Calculated properties

* Cu2MgIn2S5 (Cm): r2SCAN modulus of rigidity (G) 25.1 GPa, Young's modulus (Y) 67.1 GPa, Poisson's ratio (μ) 0.34, crystallographic density D_x 4.18 g cm⁻³, incompressibility K 69.6 GPa, universal elastic anisotropy index 1.1
* CeSc3(BO3)4 (R32): r2SCAN+U bulk/shear modulus ratio 3.20, longitudinal acoustic velocity 7.74 km s⁻¹, speed of sound (transverse waves) 3.63 km s⁻¹, average sound speed v_avg 4.09 km s⁻¹, Debye temp. 546 K, minimum phonon thermal conductivity 1.7 W/(m K)
* Li₄TaN₃ (#73), 600 K: r2SCAN frequency at which the normalised accumulated lattice thermal conductivity reaches 50% 63 cm-1, frequency at which the normalised accumulated lattice thermal conductivity reaches 90% 328 cm-1
* Rb₂CdCr₂O₈·2H₂O (#2): r2SCAN ΔE_hull 0.0 meV/atom, E_coh per atom 4.17 eV/atom, crystallographic density D_x 3.48 g cm⁻³
* RbCeMnSe3 (Cmcm): r2SCAN+rVV10 ΔE_hull 15 meV/atom, E_coh per atom 4.44 eV/atom, crystallographic density D_x 4.70 g cm⁻³
* SnS₃ (#166): r2SCAN+rVV10 volume 24.1 Å3/atom
* AlBNP (#160), neutral O at an interstitial site, supercell of 64 atoms: DD-PBE0 calculated widest band gap in the vicinity of the Fermi level 1.575 eV, calculated occupied-unoccupied gap 1.575 eV
* Ag₂Ga₂Al₃ (#2): r2SCAN D(E_F) 0.32 per eV per atom